{"formula": "orthorhombic Cu2La2Zn", "sg": "Immm", "xc": "DFT (r2SCAN)", "conventional cell volume [Å³]": 218.2, "number of atoms in the cell": 10}
{"formula": "hexagonal nickel monosilicide (NiSi)", "sg": "P6_3/mmc", "xc": "hybrid DFT (HSE06)", "conventional cell volume (Z = 2) [Å³]": 49.76, "volume per atom [Å³]": 12.44}
{"formula": "zircon-type thulium phosphate", "xc": "revPBE", "conventional cell volume [Å³]": 290.9, "number of formula units Z": 4}
{"formula": "rhombohedral IrO6Re", "sg": "R-3", "xc": "DFT (r2SCAN)", "conventional cell volume (hexagonal axes) [Å³]": 288.5, "number of atoms in the cell": 24}
{"formula": "pyrite-type OsS2", "sg": "Pa-3", "xc": "DFT (r2SCAN)", "conventional cell volume [Å³]": 179.8, "number of formula units Z": 4}
{"formula": "FeCo2Ni", "sg": "P4/mmm", "xc": "EAM (force field)", "conventional cell volume (4 atoms) [Å³]": 44.81}
{"formula": "tetragonal Al2MoNi", "sg": "P4/mmm", "xc": "DFT-PBEsol", "conventional cell volume [Å³]": 53.59, "number of formula units Z": 1, "volume per atom [Å³]": 13.40}
{"formula": "rhombohedral GePd3RuSi3", "sg": "R3", "xc": "DFT-PBEsol", "conventional cell volume (hexagonal axes, Z = 3) [Å³]": 330.8, "volume per atom [Å³]": 13.78}
{"formula": "Al3GaAs4", "sg": "P-43m", "xc": "DFT-PBEsol", "remark": "doubtful", "conventional cell volume (8 atoms) [Å³]": 183.0, "volume per atom [Å³]": 22.87}
{"formula": "beta-FeB", "sg": "Pnma", "xc": "DFT (r2SCAN)", "conventional cell volume (Z = 4) [Å³]": 65.04}
{"formula": "tetragonal CoFeNiPd", "sg": "P4mm", "xc": "EAM (force field)", "conventional cell volume (4 atoms) [Å³]": 48.60}
{"formula": "orthorhombic indium(III) telluride (In2Te3)", "sg": "Imm2", "xc": "DFT-PBEsol", "conventional cell volume (10 atoms) [Å³]": 350.4}
{"formula": "orthorhombic As4In5P", "sg": "Imm2", "xc": "DFT (r2SCAN)", "conventional cell volume [Å³]": 558.4, "number of formula units Z": 2}
{"formula": "orthorhombic ordered Na0.5Li0.5CuS", "sg": "Imm2", "xc": "DFT (r2SCAN)", "conventional cell volume [Å³]": 393.5, "number of atoms in the cell": 24}
{"formula": "YAlGe", "sg": "Cmcm", "xc": "DFT (r2SCAN)", "conventional cell volume [Å³]": 270.6, "number of formula units Z": 4}
{"formula": "MnPdN2", "sg": "I-42d", "xc": "PET-MAD-S 1.6 (machine-learned potential)", "conventional cell volume [Å³]": 178.4, "number of formula units Z": 4}